Crystal & Symmetry & Case & expt. & Functional & Remark & Result \\
\hline
Ga2 Ge1 Li2 O8 Ti1 & P2221 & (112) facet & - & r²SCAN & - & surface energy per unit area 1.39 J/m2 \\
F12 K2 Ni3 Pd1 & R-3m & - & - & r2SCAN+U & - & magnetic moment 0.11 μB/atom \\
Ca1 In2 La5 & I4/mmm & - & - & r²SCAN & - & cell volume per atom 32.8 Å³ per atom \\
HfGeTe4 & Cmc21 & - & - & r2SCAN+rVV10 & - & effective mass of electrons 0.41 m₀ \\
ZrNbRuC & P63mc & - & - & MACE-MPA-0 (machine-learned potential) & - & elastic constant C44 32.50 GPa; ν (Hill average) 0.367; polycrystalline P-wave velocity 5.698 km s⁻¹; transverse sound velocity v_t of the polycrystalline aggregate 2.615 km s⁻¹; Debye temperature from elastic constants 356.9 K \\
Cd4B6O13 & I-43m & - & - & r²SCAN & - & cadmium electric field gradient (V_zz) -8.82 ×10²¹ V/m²; EFG asymmetry (Cd) 0.00; boron electric field gradient (V_zz) -0.179 ×10²¹ V/m²; EFG asymmetry (B) 0.00; magnitude of e²qQ/h at the B site 0.176 MHz; maximum boron nuclear quadrupole resonance (NQR) frequency 0.088 MHz \\
Al2 F2 O4 Si1 & P42/mnm & - & Al2 F2 O4 Si1 (topaz, Pnma): formation enthalpy -3084.5 kJ/mol (298.15 K) & r²SCAN & - & enthalpy of formation -3.21 eV atom⁻¹ \\
As1 B1 Ba3 O3 & P63/mmc & N-for-O substitution (NO) & - & r2SCAN with HSE06 band edges & further charges may be stable & number of unpaired spins in charge state 0 1; number of unpaired spins in charge state -1 0.00 \\